| formula | symmetry | method | average DOS within approximately ±0.2 eV of the Fermi level [states/eV per atom] | DOS spin polarization near EF [%] | maximum spin magnetic moment on a single atom [Bohr magnetons] |
|---|---|---|---|---|---|
| Co3 Pt1 Y4 | P4/mmm | OFR2 | 0.429 | 20.42 | 1.130 |